First-principles data

B-Ta2O5 [C2/c], Zr incorporated on the Ta sublattice by r²SCAN with HSE06 band edges => unpaired electron number in the q = +1 state 0.00, unpaired electron number in the q = 0 state 1, unpaired electron number in the q = -1 state 0.00
Sr6Fe5O15 [P1] by r²SCAN+U => B_0 98 GPa
Co8IrS8 [Fm-3m] by r²SCAN => mean net atomic charge of Co from Bader analysis 0.51 e, mean net atomic charge of Ir from Bader analysis 0.50 e, mean net atomic charge of S from Bader analysis -0.57 e
La0.7Si0.3O1.65–4H-SiC interface by r²SCAN with hybrid band edges (remark: a learned potential made the glass) => hole barrier height 1.404 eV
monoclinic Sc6GeTe2Se3 [C2/m] by r²SCAN => CIE L* 62, a* (CIELAB colour) 1, CIE 1976 b* coordinate -1, C* value in CIELAB color space 1
Cs2RbOs3O12 [R-3m] by r²SCAN => electronic density of states N(E_F) with SO coupling 0.15 per eV per atom
orthorhombic InBi [Immm] by r²SCAN+rVV10 => elastic tensor component C11 82.0 GPa, elastic tensor component C12 55.7 GPa, elastic tensor component C13 13.0 GPa, elastic tensor component C22 85.3 GPa, elastic tensor component C23 14.9 GPa, elastic tensor component C33 127 GPa
orthorhombic SrSn2S3 [Imm2] by HSE => theoretical minimum direct band gap 0.72 eV, theoretical band gap in the presence of spin-orbit coupling 0.67 eV
orthorhombic Ca2BiVO6 [Cmc2_1] by r²SCAN (remark: signs depend on the cell's orientation) => piezoelectric coefficient e15 0.02 C m⁻², piezoelectric coefficient e24 -0.10 C m⁻², piezoelectric coefficient e31 0.11 C m⁻², piezoelectric coefficient e32 0.49 C m⁻², piezoelectric coefficient e33 0.00 C m⁻²
cubic Sc2GaS4 [Fd-3m] by r²SCAN => average Bader volume per Sc atom 10.3 Å³, average Bader volume per Ga atom 13.7 Å³, average Bader volume per S atom 27.3 Å³
monoclinic Ba2WO3F4 [Cc], missing O atom, Wyckoff site 4a, x = 0.06, y = 0.41, z = 0.18 by r²SCAN with HSE06 band edges (remark: further charges may be stable) => unpaired electron number in the q = +2 state 0.00, unpaired electron number in the q = +1 state 1
tetragonal Ga2SiSe [I-42d] by r²SCAN shifted to the HSE06 gap => ordinary-ray index of refraction at a wavelength of 589 nm 3.85, RI at 589 nm (along c) 4.13
Sr2YMoO6 double perovskite by HSE => maximum absolute site-projected moment within Mo spheres 0.52 μB
monoclinic Ag3SbI2F6 [C2/m] by r²SCAN => atomic volume 21.0 Å³ per atom
rhombohedral AgCu3O2 [R-3m], Mg incorporated on the Cu sublattice, growth conditions giving the lowest defect formation energy by r²SCAN with HSE06 band edges (remark: further charges may be stable) => charge-state +1 formation energy (E_F at the VB maximum) 1.54 eV, charge-state 0 formation energy (E_F at the VB maximum) 3.34 eV
tetragonal LaCeCd2As2O2 [P4mm] by r²SCAN => mean net atomic charge of La from Bader analysis 2.03 e, mean net atomic charge of Ce from Bader analysis 2.01 e, mean net atomic charge of Cd from Bader analysis 0.42 e, mean net atomic charge of As from Bader analysis -1.09 e, mean net atomic charge of O from Bader analysis -1.34 e